{"compound": "SnMgP₂", "space_group": "No. 115", "method": "r²SCAN+rVV10", "volume of the unit cell (Z = 1) [Å³]": 98.56}